MACE-MPA-0+D3(BJ) (machine-learned potential) predicts that antimony oxysulfide (Sb$_{2}$OS$_{2}$) in P4/nmm has a volume of the unit cell of 197.5 Å³ and a number of atoms in the cell of 10.
DFT-PBE gives BeCl$_{4}$Zn in I$\bar{4}$ a unit cell volume (Z = 2) of 304.9 Å³.